Simulation summary

PBEsol+DMFT gives CuGa8NiRh6 in I4/mmm an electronic heat capacity coefficient γ of 13.25 mJ/(mol K²). PBEsol+DMFT gives AsCoPd in F-43m (with the lattice vectors of RuPdAs) an electronic heat capacity coefficient γ of 11.559 mJ/(mol K²). PBEsol+DMFT gives CoGeMnZr in F-43m an electronic heat capacity coefficient γ of 0.680 mJ/(mol K²). PBEsol+DMFT predicts that the (010) face of Co4IrRu in Amm2 (3.9 Å thick layer) has an electronic heat capacity coefficient γ of 139.68 mJ/(mol K²). PBEsol+DMFT gives CCr2Sn in P6_3/mmc an electronic heat capacity coefficient γ of 24.484 mJ/(mol K²). PBEsol+DMFT predicts that NiWS4 in P2/c has an electronic heat capacity coefficient γ of 9.888 mJ/(mol K²). PBEsol+DMFT gives TaNb2Si2 in P4/mbm an electronic heat capacity coefficient γ of 8.430 mJ/(mol K²). PBEsol+DMFT predicts that Co3Cu2NiPt6 in C2/m has an electronic heat capacity coefficient γ of 266.8 mJ/(mol K²). PBEsol+DMFT gives a (10-11) film of Ti3In2 (about 8 Å thick ({411} on the underlying cubic axes), with Al for the outermost In) an electronic heat capacity coefficient γ of 27.215 mJ/(mol K²). PBEsol+DMFT gives Co3Ni2RuSi4 in P2/m an electronic heat capacity coefficient γ of 16.50 mJ/(mol K²). PBEsol+DMFT gives the (110) face of Cr2TaW in Fm-3m (4.3 Å thick layer) an electronic heat capacity coefficient γ of 15.980 mJ/(mol K²). PBEsol+DMFT gives CFe6N2 in P-31m (at 20 GPa) an electronic heat capacity coefficient γ of 61.839 mJ/(mol K²).